compound, space group, functional, perceptual lightness L*, a* (CIELAB colour), b* value, CIELAB chroma C*
CaRh6SiSb3, P-6m2, DFT (r2SCAN), 76, 0.00, -3, 3
MgIn6Ga, P4/mmm, DFT (r2SCAN), 96, 0.00, 0.00, 0.00